| compound | symmetry | case | functional | result |
|---|---|---|---|---|
| CuIrZr4 | I422, No. 97 | - | DFT-r2SCAN | electronic density of states at the Fermi level N(E_F) 1.04 per eV per atom |
| rhombohedral GeTe | - | germanium-site niobium | r2SCAN+rVV10 with HSE06 band edges | number of unpaired spins in charge state +2 1; number of unpaired spins in charge state +1 2; number of unpaired spins in charge state 0 3 |
| GaAl4BP6 | Cm | - | DFT-PBEsol | enthalpy of formation -0.4 eV per atom |
| (100) Rh2Zr6N surface | C2/m, No. 12 | top layer Rh, then 2 Zr | DFT-r2SCAN | work function Φ 4.1 eV |